Formula & Symmetry & System & Functional & Result \\
\hline
Ti6Nb5Pd & Immm & - & r2SCAN & resistivity times mean free path along worst axis 13.5 ×10⁻¹⁶ Ω m² \\
Nb6Co16Si7 & Fm-3m & - & r2SCAN & field gradient Vzz (Nb) 3.63 ×10²¹ V/m²; field gradient's asymmetry (Nb) 0.00; quadrupole coupling size (Nb) 28.1 MHz; highest NQR line (Nb) 4.69 MHz \\
U3K4Si4O17 & C2/m, monoclinic & - & r2SCAN+U & mean Bader basin volume (K) 22.1 Å³; mean Bader basin volume (U) 16.2 Å³; mean Bader basin volume (Si) 2.8 Å³; mean Bader basin volume (O) 18.1 Å³ \\
Mg2CoCr3S8 & R-3m & at 600 K & r2SCAN & cubic forces at classical thermal displacements percent of harmonic 22; four phonon percent of heat carrying phonons scattering 8; tunnelling percent of conductivity 3 \\
CaMn3Ge & P6/mmm & - & r2SCAN & volume 20.8 Å³ per atom \\
AuSiAs & C2, monoclinic & 600 K & r2SCAN & frequency below which heat is carried (50%) 45 cm-1; frequency below which heat is carried (90%) 85 cm-1 \\
NiSeO4 & Cmcm, orthorhombic & - & r2SCAN+U & electron density of states mass 0.47 m_e; effective density of conduction states at 300 K 8.1e+18 per cm³; distance to the next conduction band of its spin 0.81 eV; hole mass 2.2 m_e; hole density of states mass 2.6 m_e; effective density of valence states at 300 K 1.1e+20 per cm³ \\
Bi4SnS7 & P-3m1 & - & r2SCAN+rVV10 & energy above hull 42 meV/atom; cohesive energy 3.36 eV/atom; density 6.32 g/cm³; formation energy with spin-orbit coupling -0.318 eV/atom \\
CaO2 & Pna21 & - & r2SCAN & elastic constant (C11) 164 GPa; elastic constant (C12) 66.0 GPa; elastic constant (C13) 74.2 GPa; elastic constant (C22) 166 GPa; elastic constant (C23) 71.5 GPa; elastic constant (C33) 155 GPa \\
Ga4Zn3PdSr2 & P-4m2, tetragonal & - & r2SCAN & field gradient Vzz (Sr) 0.85 ×10²¹ V/m²; field gradient's asymmetry (Sr) 0.54; quadrupole coupling size (Sr) 6.29 MHz; highest NQR line (Sr) 1.02 MHz; field gradient Vzz (Pd) 3.59 ×10²¹ V/m²; field gradient's asymmetry (Pd) 0.00 \\
CuLiO & I4/mmm, tetragonal & - & r2SCAN & mean on site force constant (Li) 73 N/m; mean on site force constant (Cu) 182 N/m; mean on site force constant (O) 221 N/m \\
WTl2NaF6 & C2/m, monoclinic & - & r2SCAN+U & sizes of spin moments (with spin-orbit coupling, W) 1.48 μB; net spin moment (with spin-orbit coupling) 2.96 μB per formula unit \\